{"formula": "YWO4", "sg": "C2", "xc": "r2SCAN+U", "one-dimensional r.m.s. amplitude of vibration of yttrium atoms at 0 K [Å]": 0.035, "one-dimensional r.m.s. amplitude of vibration of tungsten atoms at 0 K [Å]": 0.027, "one-dimensional r.m.s. amplitude of vibration of oxygen atoms at 0 K [Å]": 0.054}
{"formula": "MgCdTe2", "sg": "I-42d", "xc": "r2SCAN+rVV10", "one-dimensional r.m.s. amplitude of vibration of magnesium atoms at 0 K [Å]": 0.064, "one-dimensional r.m.s. amplitude of vibration of cadmium atoms at 0 K [Å]": 0.049, "one-dimensional r.m.s. amplitude of vibration of tellurium atoms at 0 K [Å]": 0.044}
{"formula": "calcium germanide Ca5Ge3", "sg": "I4/mcm, No. 140", "xc": "r²SCAN", "one-dimensional r.m.s. amplitude of vibration of calcium atoms at 0 K [Å]": 0.056, "one-dimensional r.m.s. amplitude of vibration of germanium atoms at 0 K [Å]": 0.046}
{"formula": "orthorhombic barium metasilicate", "xc": "r²SCAN", "one-dimensional r.m.s. amplitude of vibration of barium atoms at 0 K [Å]": 0.040, "one-dimensional r.m.s. amplitude of vibration of silicon atoms at 0 K [Å]": 0.044, "one-dimensional r.m.s. amplitude of vibration of oxygen atoms at 0 K [Å]": 0.064}
{"formula": "herderite (CaBe(PO4)F)", "xc": "r²SCAN", "one-dimensional r.m.s. amplitude of vibration of calcium atoms at 0 K [Å]": 0.048, "one-dimensional r.m.s. amplitude of vibration of beryllium atoms at 0 K [Å]": 0.058, "one-dimensional r.m.s. amplitude of vibration of phosphorus atoms at 0 K [Å]": 0.039, "one-dimensional r.m.s. amplitude of vibration of oxygen atoms at 0 K [Å]": 0.056, "one-dimensional r.m.s. amplitude of vibration of fluorine atoms at 0 K [Å]": 0.061}
{"formula": "rubidium zinc hydride Rb2ZnH4", "sg": "Pnma, No. 62", "xc": "r²SCAN", "one-dimensional r.m.s. amplitude of vibration of rubidium atoms at 0 K [Å]": 0.056, "one-dimensional r.m.s. amplitude of vibration of zinc atoms at 0 K [Å]": 0.054, "one-dimensional r.m.s. amplitude of vibration of hydrogen atoms at 0 K [Å]": 0.166}
{"formula": "CaMn2As2", "sg": "P-3m1", "xc": "r²SCAN", "one-dimensional r.m.s. amplitude of vibration of calcium atoms at 0 K [Å]": 0.052, "one-dimensional r.m.s. amplitude of vibration of manganese atoms at 0 K [Å]": 0.047, "one-dimensional r.m.s. amplitude of vibration of arsenic atoms at 0 K [Å]": 0.041}
{"formula": "SnNbMoO6", "sg": "P42nm", "xc": "r2SCAN+U", "one-dimensional r.m.s. amplitude of vibration of tin atoms at 0 K [Å]": 0.030, "one-dimensional r.m.s. amplitude of vibration of niobium atoms at 0 K [Å]": 0.032, "one-dimensional r.m.s. amplitude of vibration of molybdenum atoms at 0 K [Å]": 0.031, "one-dimensional r.m.s. amplitude of vibration of oxygen atoms at 0 K [Å]": 0.054}
{"formula": "Cr2N (dichromium nitride)", "sg": "P-31m, No. 162", "xc": "r²SCAN", "one-dimensional r.m.s. amplitude of vibration of chromium atoms at 0 K [Å]": 0.039, "one-dimensional r.m.s. amplitude of vibration of nitrogen atoms at 0 K [Å]": 0.051}
{"formula": "La-Ru-Al compound La5Ru3Al2", "sg": "I213, No. 199", "xc": "r²SCAN", "one-dimensional r.m.s. amplitude of vibration of lanthanum atoms at 0 K [Å]": 0.040, "one-dimensional r.m.s. amplitude of vibration of ruthenium atoms at 0 K [Å]": 0.045, "one-dimensional r.m.s. amplitude of vibration of aluminum atoms at 0 K [Å]": 0.054}
{"formula": "Mg2P2Se6", "sg": "R-3, No. 148", "xc": "r2SCAN+rVV10", "one-dimensional r.m.s. amplitude of vibration of magnesium atoms at 0 K [Å]": 0.062, "one-dimensional r.m.s. amplitude of vibration of phosphorus atoms at 0 K [Å]": 0.046, "one-dimensional r.m.s. amplitude of vibration of selenium atoms at 0 K [Å]": 0.045}
{"formula": "hexagonal Li3P", "sg": "P63/mmc", "xc": "r²SCAN", "one-dimensional r.m.s. amplitude of vibration of lithium atoms at 0 K [Å]": 0.094, "one-dimensional r.m.s. amplitude of vibration of phosphorus atoms at 0 K [Å]": 0.053}